Computed values

Within HSE06 hybrid DFT, cubic ZnMgLi₂ in Fm3̄m is found to have a volume of the conventional unit cell (16 atoms) of 273.2 Å³.